DFT results

Cu$_2$CdSiSe$_4$ (P$\bar{4}$2m, tetragonal); DFT (r2SCAN); volume of the conventional unit cell 180.1 Å³; number of atoms in the cell 8
TiSiC$_2$ (P3m1, trigonal); DFT (LDA); unit-cell volume (4 atoms) 45.39 Å³
ThSnC$_3$ (P$\bar{3}$m1, trigonal); DFT (r2SCAN); unit cell volume (Z = 2) 169.1 Å³
TiHfSb (I4mm, tetragonal); hybrid DFT (HSE06); conventional cell volume (Z = 2) 119.4 Å³
Li$_3$SrGaSe$_4$ (Pca2$_1$, orthorhombic); DFT (r2SCAN); cell volume 1765 Å³; number of formula units Z 8
MgIn$_2$SiP$_4$ (I$\bar{4}$2m, tetragonal); r2SCAN+rVV10; unit-cell volume 368.5 Å³; number of atoms in the cell 16
B8 AlAs; TPSS; conventional cell volume (Z = 2) 73.30 Å³; volume per atom 18.32 Å³
Li$_2$TlAsBr$_6$ (R$\bar{3}$, rhombohedral); DFT-PBEsol; unit cell volume (hexagonal axes) 892.4 Å³; number of formula units Z 3
spinel CdCr2Se4 (Fd-3m); PBEsol+U; volume of the unit cell (Z = 8) 1262 Å³
ScRhNiLi (F$\bar{4}$3m, cubic); vdW-DF-cx; cell volume (Z = 4) 222.0 Å³
Hg$_3$(BO$_3$)$_2$ (R$\bar{3}$c, rhombohedral); r2SCAN+rVV10; volume of the unit cell (hexagonal axes) 874.5 Å³; number of atoms in the cell 66
Ag$_4$In$_2$SnSb (Pm, monoclinic); DFT-PBEsol; conventional cell volume 169.7 Å³; number of formula units Z 1
Ag$_7$NbS$_6$ (Pc, monoclinic); hybrid DFT (HSE06); conventional cell volume (Z = 2) 619.1 Å³; volume per atom 22.11 Å³
VMo$_2$C$_2$ (Cmcm, orthorhombic); DFT (r2SCAN); cell volume (20 atoms) 215.6 Å³; volume per atom 10.78 Å³
AlO3Ti (Pnma); SevenNet-0 (machine-learned potential); cell volume 185.0 Å³; number of atoms in the cell 20; volume per atom 9.249 Å³
PtSeO$_5$ (P3, trigonal); r2SCAN+rVV10; volume of the conventional unit cell 559.0 Å³; number of atoms in the cell 42